- L12 trinickel silicide, -1.6% uniaxial strain along [110]: LDA (remark: doubtful) density of states within about 0.2 eV of the Fermi level 0.435 states/eV per atom
- ordered Hg0.75Zn0.25Se (space group I-42m, no. 121): HSE06 computed band gap 0.4 eV
- rock-salt potassium bromide (space group Fm-3m, no. 225), at 3 GPa: PBE (remark: doubtful) mean linear thermal expansion coefficient at 300 K 20.61 10⁻⁶/K, mean Grüneisen parameter at 300 K 1.326; vs measured: KBr (Fm-3m) at ambient pressure: Grüneisen parameter 1.49 (283 K); KBr (rocksalt, Fm-3m) at ambient pressure: linear thermal expansion coefficient 39 10⁻⁶/K (293 K)
- CaZnPb (space group P6_3mc, no. 186): linear response in PBEsol electron-phonon coupling λ 0.16